DFT results

- WFeBaRaO6 (space group I-4m2, tetragonal): r²SCAN unit cell volume 276.2 Å³, number of atoms in the cell 20
- Zn3Sr4Si20 (space group Pm-3n, cubic): r²SCAN unit cell volume 1101 Å³, number of atoms in the cell 54, volume per atom 20.39 Å³
- Sn2PtSe6 (space group C2/m): rev-vdW-DF2 unit cell volume (18 atoms) 437.8 Å³
- Al3RhMg2 (space group R-3m, rhombohedral): BEEF-vdW unit cell volume (hexagonal axes, Z = 3) 306.0 Å³
- CdPb3SSe3 (space group Imm2, orthorhombic): r2SCAN+rVV10 unit cell volume 430.0 Å³, number of formula units Z 2, volume per atom 26.88 Å³
- Ga3Zn4Pt4 (space group Immm, orthorhombic): r²SCAN unit cell volume 342.1 Å³, number of atoms in the cell 22, volume per atom 15.55 Å³
- Bi3Tl3Te2Se4 (space group P-3m1, trigonal): r²SCAN unit cell volume (12 atoms) 382.8 Å³
- WTa (space group P3m1, trigonal): r²SCAN unit cell volume (6 atoms) 104.7 Å³
- IrCoFe2ScY (space group Cm, monoclinic): r²SCAN unit cell volume 191.2 Å³, number of formula units Z 2
- Al3IrTa2 (space group P63/mmc, hexagonal): PBEsol unit cell volume (Z = 2) 181.6 Å³, volume per atom 15.13 Å³
- Pb7La (space group Fm-3m, cubic): r²SCAN unit cell volume (Z = 4) 985.9 Å³
- Ba4SSe3 (space group Cmmm, orthorhombic): PET-OMAD-S (machine-learned potential) unit cell volume 551.2 Å³, number of formula units Z 2